First-principles data

* gadolinium pyrosilicate (P2$_{1}$/c): r²SCAN cell volume V (Z = 2) 292.8 Å³